Computed values

* WMoS2Te2 (space group Pm): PBE+D3(BJ) cell volume 254.3 Å³, number of formula units Z 2
* CaLaRhPt (space group Amm2): PBEsol (remark: doubtful: it relaxed to a cell whose proportions differ from the given one's by over 8%) volume of the unit cell 179.9 Å³, number of formula units Z 2, volume per atom 22.49 Å³
* ordered Si0.5Sn0.5 (space group P63mc): GFN1-xTB (tight binding) unit-cell volume 110.1 Å³, number of atoms in the cell 4
* MgHgAsO4 (space group P-1): r²SCAN+rVV10 unit-cell volume (Z = 2) 195.9 Å³
* ScHfPd4Si2 (space group Amm2): HSE06 cell volume (16 atoms) 253.0 Å³, volume per atom 15.81 Å³
* ruthenium(VIII) oxide (RuO4) (space group C2/c): r²SCAN+rVV10 cell volume 283.6 Å³, number of formula units Z 4
* MnPt4Co3Ni (space group Imm2): PBEsol cell volume V (18 atoms) 232.5 Å³, volume per atom 12.92 Å³
* OsGa2 (space group Fddd): r2SCAN unit cell volume 339.3 Å³, number of formula units Z 8